Simulation summary

Q: What does r2SCAN give for a neutral Si vacancy (V_Si) in orthorhombic cordierite Al₄Mg₂O₁₈Si₅ (4a site (0, 0, 0.25), Si-rich conditions)?
A: The ΔM_tot is 0.0 μ_B.

Task: estimate the r2SCAN result for Cd₃HgO₄ (space group Pmn2₁).
Answer: Fermi-level DOS including spin-orbit effects 0.003 per eV per atom

Task: estimate the r2SCAN result for α-titanium silicon carbide.
Answer: elastic constant C33 374 GPa, elastic constant C44 158 GPa and elastic constant C66 146 GPa

Q: What does PBEsol give for Sr2Au3Ge (space group R-3m)?
A: The lowest Γ-point phonon frequency excluding acoustic modes (imaginary reported as negative) is 44.83 cm^-1.

Task: estimate the r2SCAN with HSE06 band edges result for Ce replacing Ta (Ce_Ta) in B-tantalum pentoxide.
Answer: (−/+) transition level above the valence band 0.90 eV, (−/+) transition level below the conduction band 3.79 eV, (2−/−) double acceptor level above the valence band 3.85 eV and (2−/−) double acceptor level below the conduction band 0.84 eV

Q: What does r2SCAN+rVV10 give for Cu₂Ni₂Sb₄Sr₃ (space group P3̄m1)?
A: The interband part of Im ε(ω) at a photon energy of 3 eV is 9.9 and the interband part of Im ε(ω) at a photon energy of 5 eV is 6.2.

Q: What does r2SCAN give for Ag₂SrZn₄ (space group I4/mmm)?
A: The mean interband ε″ (800–2500 nm) is 38.

Task: estimate the r2SCAN result for BSb₃Ti₅ (space group P6₃/mcm).
Answer: V/N 16.8 Å3/atom

Task: estimate the HSE06 result for PtGeSe (space group Pca21).
Answer: theoretical bandgap energy 0.86 eV

Q: What does HSE06 give for CaCuO₇P₂ (space group P2₁/c)?
A: The max abs(m) in Cu atomic spheres is 0.79 μ_B.

Q: What does r2SCAN+U give for BaF₈Np₂ (space group C2/m)?
A: The Np–F nearest-neighbor distance is 2.37 angstrom and the Ba–F nearest-neighbor distance is 2.69 angstrom.

Q: What does r2SCAN give for CdLi₄O₃ (space group R3̄m)?
A: The in-plane (ab) electron effective mass is 0.57 m_e and the electron effective mass me* along the c direction is 0.85 m_e.

Q: What does HSE06 give for LiNbO3-type magnesium metasilicate?
A: The theoretical smallest valence-to-conduction band gap at the same k-point is 7.593 eV and the hole effective mass (harmonic mean over directions) is 1.624 m_e.
Measurements on MgSiO3 (enstatite, Pbca) find a band gap of 8.8 eV (300 K, normal-incidence specular reflectance).

Q: What does r2SCAN give for CrMnTiW (space group F4̄3m)?
A: The reflectivity (450 nm) is 61 %, the reflectivity (550 nm) is 59 %, the reflectivity (633 nm) is 57 % and the reflectivity (650 nm) is 57 %.

Q: What does optB88-vdW give for WTiGe2 (space group P-6m2)?
A: The theoretical bandgap energy is 0.00 eV.

Task: estimate the HSE06 result for F at an interstitial site paired with a substitutional Al atom (Fᵢ–Al_Ge) in diamond-cubic germanium (space group Fd3̄m).
Answer: binding energy of the complex for p-type limit, EF = Ev (energy cost of separating the pair) 1.22 eV, binding energy of the complex for EF = Ev + Eg/2 (energy cost of separating the pair) 0.72 eV, binding energy of the complex for n-type limit, EF = Ec (energy cost of separating the pair) 0.33 eV and binding energy of the complex for neutral pair from neutral constituents (energy cost of separating the pair) 1.47 eV

Q: What does phonons at Γ and the response to a field (r2SCAN) give for CdCu₂Se₂SiTe₂ (space group Fmm2)?
A: The total (electronic + ionic) dielectric constant passed to AMSET is 12.3 and the ħω_po is 20 meV.

Task: estimate the r2SCAN+rVV10 result for FrCu3S2 (space group P-3m1).
Answer: elastic shear modulus 9.5 GPa, E-modulus 24.7 GPa, transverse contraction ratio 0.31, density 4.85 g cm⁻³, K 20.5 GPa and universal anisotropy 8.3

Task: estimate the r2SCAN+rVV10 result for Fm3̄m Na₂S(111) on a F4̄3m GaAs(100) substrate, coincidence cell 4.
Answer: work of separation per unit area 0.558 J m⁻², shortest distance across the interface 2.26 angstrom and interfacial dipole shift -1.72 eV

Task: estimate the r2SCAN shifted to the HSE06 gap result for AcGeO₆Sb (space group P3̄1c).
Answer: direct absorption onset at α = 1 μm⁻¹ 5.77 eV, theoretical optical absorption onset relative to Eg 0.60 eV, direct absorption onset at α = 10 μm⁻¹ 6.16 eV, coefficient of direct absorption for 589 nm light 0.00 per μm and ideal solar conversion efficiency of a 0.5 micron thick PV cell without phonon-assisted absorption 0.0 %

Task: estimate the r2SCAN + SOC result for holes in CuAuIn2Se4 (space group I-42m) (remark: The undoped crystal's own electrons and holes change the coefficient by 10 μV/K or more up to 10¹⁹ per cm³ at 300 K, up to 10²⁰ at 600 K and up to 10²⁰ at 900 K, and the second set's often at heavier doping and lower temperature too. Those values, of which some even have their sign reversed, hang on the gap, and on giving electrons and holes the same relaxation time. r2SCAN usually makes a gap too narrow. HSE06 gives these bands a gap of 0.22 eV).
Answer: maximum power factor per unit relaxation time (PF/τ) for Seebeck magnitudes ≥ 100 μV/K at 300 K 12 ×10¹⁰ W/(m K² s)

Task: estimate the r2SCAN+rVV10 result for NiV9O15 (space group P-1).
Answer: bulk elastic modulus 235 GPa

Task: estimate the r2SCAN result for Al₅Co₂Hf (space group I4/mmm).
Answer: density 6.33 g cm⁻³, energy relative to competing phases 14 meV/atom, crystal binding energy relative to isolated atoms 4.70 eV per atom and DOS at EF 0.37 per eV per atom

Q: What does r2SCAN give for In₆Zn₇ (space group R3̄m)?
A: The reflectivity (450 nm) is 84 %, the reflectivity (550 nm) is 82 %, the reflectivity (633 nm) is 82 % and the reflectivity (650 nm) is 81 %.